formula	symmetry	system	experimental value	theory	remark	result
h-BN	P6$_3$/mmc	Mg-on-B substitution neighboring a N vacancy defect	-	hybrid DFT (HSE06)	at or just beyond a band edge in HSE06	trap level E$_t$ − E$_v$ (+/2+) -0.06 eV; trap depth E$_c$ − E$_t$ (+/2+) 5.61 eV
intermetallic Ba$_2$CaBi$_2$	Cmc2$_1$	native Ba interstitial	-	DD-RSH-CAM	further charges may be stable	trap level E$_t$ − E$_v$ (+/2+) 1.31 eV; trap depth E$_c$ − E$_t$ (+/2+) 0.16 eV
NaCaSiO$_3$(OH)	P2$_1$	P-on-Si substitution	-	r2SCAN with HSE06 band edges	-	trap level E$_t$ − E$_v$ (-/+) 5.13 eV; trap depth E$_c$ − E$_t$ (-/+) 1.16 eV
InBr$_3$ (indium bromide)	R$\bar{3}$	Mg-on-In substitution	-	hybrid DFT (HSE06)	further charges may be stable	trap level E$_t$ − E$_v$ (-/0) 0.85 eV; trap depth E$_c$ − E$_t$ (-/0) 2.95 eV
non-crystalline Hf$_{16.67}$Si$_{16.67}$O$_{66.67}$	-	interstitial Cl atom, mean over sites	-	hybrid DFT (HSE06)	this method failed its lab check; a learned potential made the glass	trap level E$_t$ − E$_v$ (0/+) 1.88 eV; trap depth E$_c$ − E$_t$ (0/+) 4.06 eV; trap level E$_t$ − E$_v$ (-/0) 1.24 eV; trap depth E$_c$ − E$_t$ (-/0) 4.70 eV; trap level E$_t$ − E$_v$ (-/+) 1.56 eV; trap depth E$_c$ − E$_t$ (-/+) 4.38 eV
cubic ZnSe	-	Li-on-Zn substitution neighboring an interstitial H atom	-	DFT (r2SCAN)	-	trap level E$_t$ − E$_v$ (2-/0) 1.82 eV
CdSO4·H2O	P2_1/c	C_O, on the 4e position, fractional coordinates 0.11, 0.74, 0.61	-	hybrid DFT (HSE06)	-	trap level E$_t$ − E$_v$ (2-/-) 4.38 eV; trap depth E$_c$ − E$_t$ (2-/-) 1.24 eV
Mo$_2$Se$_3$S	P3m1	Se vacancy defect, site 1a at 0 0 0.62	-	DD-RSH-CAM	further charges may be stable	trap level E$_t$ − E$_v$ (-/0) 1.00 eV; trap depth E$_c$ − E$_t$ (-/0) 0.22 eV
sinoite (Si$_2$N$_2$O)	-	O vacancy defect neighboring a Si vacancy defect	-	hybrid DFT (HSE06)	v_O–v_Si(-3) may not be converged	trap level E$_t$ − E$_v$ (3-/2-) 4.20 eV; trap depth E$_c$ − E$_t$ (3-/2-) 2.41 eV
WZ InP	-	S-on-P substitution	InP (F-43m): defect level below the conduction band = 7 meV (for S, donor)	hybrid DFT (HSE06)	-	trap level E$_t$ − E$_v$ (0/+) 1.48 eV; trap depth E$_c$ − E$_t$ (0/+) 0.00 eV
4H-SiC	-	Ge-on-Si substitution neighboring a Sc-on-Si substitution	-	hybrid DFT (HSE06)	at or just beyond a band edge in HSE06	trap level E$_t$ − E$_v$ (0/+) -0.01 eV; trap depth E$_c$ − E$_t$ (0/+) 3.15 eV
AgIr(SO$_4$)$_2$	C2/m	N-on-O substitution, site 8j at 0.02 0.26 0.29	-	r2SCAN with HSE06 band edges	-	trap level E$_t$ − E$_v$ (0/+) 0.52 eV; trap depth E$_c$ − E$_t$ (0/+) 3.11 eV; trap level E$_t$ − E$_v$ (-/0) 1.83 eV; trap depth E$_c$ − E$_t$ (-/0) 1.80 eV
chalcopyrite CdGeAs$_2$	I$\bar{4}$2d	Al-on-Ge substitution	-	hybrid DFT (HSE06)	-	trap level E$_t$ − E$_v$ (-/0) 0.01 eV; trap depth E$_c$ − E$_t$ (-/0) 0.51 eV
PrHo$_3$S$_6$ (praseodymium holmium sulfide)	P2$_1$/m	Pr vacancy defect	-	hybrid DFT (HSE06)	4f levels left out	trap level E$_t$ − E$_v$ (-/+) 0.68 eV; trap depth E$_c$ − E$_t$ (-/+) 1.11 eV; trap level E$_t$ − E$_v$ (3-/-) 1.05 eV; trap depth E$_c$ − E$_t$ (3-/-) 0.74 eV
Y$_3$BiO$_3$ (yttrium bismuth oxide)	C2/m	Te-on-Bi substitution	-	DD-RSH-CAM	-	trap level E$_t$ − E$_v$ (-/+) 0.37 eV; trap depth E$_c$ − E$_t$ (-/+) 0.40 eV
SrCaSe$_2$ (strontium calcium selenide)	P4/nmm	Sr vacancy defect	-	r2SCAN+rVV10 with HSE06 band edges	-	trap level E$_t$ − E$_v$ (2-/-) 1.00 eV; trap depth E$_c$ − E$_t$ (2-/-) 2.00 eV
Ba$_2$GaNbO$_6$ (barium gallium niobium oxide)	Fm$\bar{3}$m	interstitial H atom	-	r2SCAN with HSE06 band edges	-	trap level E$_t$ − E$_v$ (0/+) 3.92 eV
RhSbP	P2$_1$/c	P vacancy defect	-	r2SCAN with HSE06 band edges	-	trap level E$_t$ − E$_v$ (-/0) 0.01 eV; trap depth E$_c$ − E$_t$ (-/0) 0.73 eV
Mg$_2$ZnN$_2$ (magnesium zinc nitride)	I4/mmm	interstitial H atom	-	DD-RSH-CAM	-	trap level E$_t$ − E$_v$ (-/+) 1.31 eV; trap depth E$_c$ − E$_t$ (-/+) 0.47 eV
Cu2HgSiTe3Se	Cm	Li on Hg's site	-	hybrid DFT (HSE06)	-	trap level E$_t$ − E$_v$ (-/0) 0.02 eV; trap depth E$_c$ − E$_t$ (-/0) 0.68 eV
monoclinic ZrO$_2$	-	Cl-on-O substitution neighboring a Sc-on-Zr substitution	-	PBE0	-	trap level E$_t$ − E$_v$ (0/2+) 1.26 eV; trap level E$_t$ − E$_v$ (-/0) 5.40 eV
Sr$_2$ZnP$_2$ (strontium zinc phosphide)	Cmc2$_1$	native P interstitial	-	hybrid DFT (HSE06)	-	trap level E$_t$ − E$_v$ (-/+) 0.74 eV; trap depth E$_c$ − E$_t$ (-/+) 0.81 eV
CaAl2Si2-type BaMg$_2$As$_2$	P$\bar{3}$m1	interstitial H atom	-	DD-RSH-CAM	-	trap level E$_t$ − E$_v$ (-/+) 0.95 eV; trap depth E$_c$ − E$_t$ (-/+) 0.88 eV
HfZrO$_4$ (hafnium zirconium oxide)	Pc	Y-on-Hf substitution neighboring an Y-on-Hf substitution, an ordered alloy	-	hybrid DFT (HSE06)	the host may rearrange around Y_Hf–Y_Hf(+2); the host may rearrange around Y_Hf–Y_Hf(+1)	trap level E$_t$ − E$_v$ (+/2+) 0.48 eV; trap depth E$_c$ − E$_t$ (+/2+) 5.10 eV
La$_3$YSe$_6$ (lanthanum yttrium selenide)	P2$_1$/c	Se vacancy defect, site 4e at 0.26 0.68 0.08	-	hybrid DFT (HSE06)	-	trap level E$_t$ − E$_v$ (+/2+) 1.81 eV; trap depth E$_c$ − E$_t$ (+/2+) 0.85 eV; trap level E$_t$ − E$_v$ (0/+) 2.22 eV; trap depth E$_c$ − E$_t$ (0/+) 0.44 eV; trap level E$_t$ − E$_v$ (-/0) 2.46 eV; trap depth E$_c$ − E$_t$ (-/0) 0.20 eV
CsPrS2	R-3m	P on S's site	-	hybrid DFT (HSE06)	further charges may be stable; 4f levels left out	trap level E$_t$ − E$_v$ (0/3+) 1.09 eV; trap depth E$_c$ − E$_t$ (0/3+) 1.92 eV; trap level E$_t$ − E$_v$ (-/0) 1.36 eV; trap depth E$_c$ − E$_t$ (-/0) 1.65 eV
alpha-Al2O3	R-3c	Ge on Al's site next to Zr on Al's site	-	PBE0	some electrons of Ge_Al–Zr_Al(-3) may be the host's own	trap level E$_t$ − E$_v$ (3-/2-) 8.32 eV
Cu2MoS4	P-42m	Ta on Mo's site	-	r2SCAN+rVV10 with HSE06 band edges	-	trap level E$_t$ − E$_v$ (-/0) 0.76 eV; trap depth E$_c$ − E$_t$ (-/0) 1.07 eV
Mg$_4$ZnO$_5$ (magnesium zinc oxide)	C2/m	Al-on-Zn substitution	-	hybrid DFT (HSE06)	-	trap level E$_t$ − E$_v$ (0/+) 5.36 eV; trap depth E$_c$ − E$_t$ (0/+) 0.04 eV
RbZnBe$_3$F$_9$ (rubidium zinc beryllium fluoride)	P$\bar{6}$c2	native Be interstitial	-	r2SCAN with HSE06 band edges	further charges may be stable	trap level E$_t$ − E$_v$ (+/2+) 5.66 eV; trap depth E$_c$ − E$_t$ (+/2+) 3.14 eV; trap level E$_t$ − E$_v$ (0/+) 8.61 eV; trap depth E$_c$ − E$_t$ (0/+) 0.20 eV
SrZn2Sb2	P-3m1	interstitial Zn	-	r2SCAN+rVV10 with HSE06 band edges	further charges may be stable	trap level E$_t$ − E$_v$ (0/+) 0.12 eV; trap depth E$_c$ − E$_t$ (0/+) 0.26 eV
BaY$_2$Te$_4$ (barium yttrium telluride)	Pnma	native Te interstitial	-	r2SCAN+rVV10 with HSE06 band edges	further charges may be stable	trap level E$_t$ − E$_v$ (2-/0) 1.27 eV; trap depth E$_c$ − E$_t$ (2-/0) 0.14 eV